Calculated properties

HgMn4S8 [P-1]
functional: r²SCAN+rVV10
minimum Mn–S interatomic distance: 2.30 Å
minimum Hg–S interatomic distance: 2.40 Å

Ba2MgAg3Zn4 [P-4m2]
functional: r2SCAN
minimum Ag–Zn interatomic distance: 2.67 Å
minimum Mg–Zn interatomic distance: 2.78 Å
minimum Ba–Ag interatomic distance: 3.47 Å

SnGe(PO4)2 [C2/m]
functional: r2SCAN
minimum P–O interatomic distance: 1.51 Å
minimum Ge–O interatomic distance: 1.83 Å
minimum Sn–O interatomic distance: 2.52 Å

Zr3Rh4Sn [Pm]
functional: r2SCAN
minimum Zr–Rh interatomic distance: 2.61 Å
minimum Rh–Sn interatomic distance: 2.69 Å

Y2PuN3 [C2/m]
functional: r2SCAN
minimum Pu–N interatomic distance: 2.44 Å
minimum Y–N interatomic distance: 2.44 Å

Pt2AuSn4 [R-3m]
functional: r2SCAN
minimum Pt–Sn interatomic distance: 2.70 Å
minimum Pt–Au interatomic distance: 2.77 Å

Ba4Au3Br [Cmmm]
functional: r2SCAN
minimum Ba–Au interatomic distance: 3.26 Å
minimum Ba–Br interatomic distance: 3.45 Å

K3PdH3 [P42/mnm]
functional: r2SCAN
minimum Pd–H interatomic distance: 1.66 Å
minimum K–H interatomic distance: 2.63 Å